Simulation summary

When MgNiAl4 in Cmcm is calculated with r2SCAN meta-GGA, the cell volume per atom is 16.2 Å3/atom. We ran N12 on Cu2NaSbS4 in I-42m and found that its cell volume per atom is 21.3 Å3/atom. We ran r2SCAN meta-GGA on NbCoNaSe3 in P2_1/m and found that its cell volume per atom is 20.9 Å3/atom. When IrBa4O6 in R-3c is calculated with r2SCAN meta-GGA, the cell volume per atom is 17.4 Å3/atom. We ran r2SCAN meta-GGA on ZnRhNi3 in P2_1/m and found that its cell volume per atom is 11.7 Å3/atom. We ran r2SCAN+rVV10 on RbLiPu2Se4 in Cmcm and found that its cell volume per atom is 28.0 Å3/atom. When MgHg5Se5Te in Pmm2 is calculated with r2SCAN meta-GGA, the cell volume per atom is 30.2 Å3/atom. We ran r2SCAN meta-GGA on CrTaB3 in Cmcm and found that its cell volume per atom is 9.0 Å3/atom. When Au4Zr in I4/m (+2% biaxial strain in the (001) plane) is calculated with HSE06 hybrid DFT, the cell volume per atom is 18.1 Å3/atom. We ran r2SCAN meta-GGA on ordered Hf0.5Ti0.5Ru in Fm-3m and found that its cell volume per atom is 15.7 Å3/atom. We ran DFT (PBEsol) on ordered Cd0.75Zn0.25Se in R3m (at 3 GPa) and found that its cell volume per atom is 25.3 Å3/atom. When TaScN2O in P4mm (at 10 GPa) is calculated with HSE06 hybrid DFT, the cell volume per atom is 12.6 Å3/atom. We ran r2SCAN meta-GGA on Au3AgPd4 in P2/m and found that its cell volume per atom is 16.1 Å3/atom. When InMg2O4 in I4/mmm is calculated with MACE-MPA-0 (machine-learned potential), the cell volume per atom is 13.5 Å3/atom. When ZnPb2O2Cl2 in C2/m is calculated with r2SCAN+rVV10, the cell volume per atom is 19.7 Å3/atom. When Ga2Co4Y2La in C2/m is calculated with r2SCAN meta-GGA, the cell volume per atom is 18.8 Å3/atom. We ran r2SCAN meta-GGA on Y3CSb in Cmcm and found that its cell volume per atom is 23.7 Å3/atom. We ran r2SCAN meta-GGA on Bi2Dy4S9 in Pnma and found that its cell volume per atom is 22.4 Å3/atom. When Rb3HBrCl in P21/m is calculated with r2SCAN+rVV10, the cell volume per atom is 34.0 Å3/atom. When TlHCl4 in C2/c is calculated with r2SCAN+rVV10, the cell volume per atom is 28.0 Å3/atom. We ran r2SCAN+rVV10 on AlInCuTe4 in Pmma and found that its cell volume per atom is 31.1 Å3/atom. When AlIn2Sb3 in I-4m2 is calculated with r2SCAN meta-GGA, the cell volume per atom is 33.1 Å3/atom. We ran r2SCAN meta-GGA on Ga2Pt2Ca3 in Pbcm and found that its cell volume per atom is 22.3 Å3/atom. When Zn3Pd2Zr in P6/mmm is calculated with r2SCAN meta-GGA, the cell volume per atom is 15.9 Å3/atom.